Computed values

Al2 Co3 Fe1 (space group P4/mmm, tetragonal) / r²SCAN / calculated electronic band gap 0.00 eV